First-principles data

monoclinic Cs2Ag3Br5 (C2/m) by HSE06 -> calculated electronic band gap 3.16 eV